Computed values

Within PBEsol, rock-salt SrSe (Fm-3m) is found to have a unit cell volume of 237.8 Å³, a number of formula units Z of 4 and a volume per atom of 29.72 Å³. Within PBE, Na3SbO4 (trisodium antimonate) (P2/c) is found to have a unit cell volume of 204.0 Å³ and a number of atoms in the cell of 16. Within r2SCAN, Lu4Pt7Ga6 (Im-3m) is found to have a unit cell volume (Z = 2) of 586.2 Å³. MgZn2S3 (I-4m2) was studied in PBEsol+D3, where its unit cell volume equals 237.4 Å³ and its number of formula units Z equals 2.